First-principles data

When Bi5Sb3S12 (space group R3) is calculated with Meep, on r2SCAN+rVV10 with the gap of HSE06, the wire-grid polarisation extinction ratio for 248 nm light is 30.8 dB and the wire-grid transmittance T at λ = 248 nm is 45 %.
When Ca$_{2}$FeIrO$_{6}$ double perovskite is calculated with Meep, on r2SCAN with the gap of HSE06, the wire-grid polarisation extinction ratio for 248 nm light is 18.5 dB and the wire-grid transmittance T at λ = 248 nm is 47 %.
When Hf$_{2}$Fe$_{3}$Si (space group P6$_{3}$/mmc, #194) is calculated with Meep, on r2SCAN, the wire-grid polarisation extinction ratio for 248 nm light is 27.9 dB and the wire-grid transmittance T at λ = 248 nm is 45 %.
We ran Meep, on r2SCAN+U with the gap of HSE06 on Li$_{2}$NiW$_{2}$O$_{8}$ (space group P$\bar{1}$, #2) and found that its wire-grid polarisation extinction ratio for 248 nm light is 6.7 dB and its wire-grid transmittance T at λ = 248 nm is 77 %.
We ran Meep, on r2SCAN on Bi$_{3}$Rh$_{3}$O$_{11}$ (space group Pn$\bar{3}$, #201) (gap: HSE06, wavelength: 248, period: 100, width: 30, height: 150) and found that its wire-grid polarisation extinction ratio for 248 nm light is 49.7 dB and its wire-grid transmittance T at λ = 248 nm is 40 %.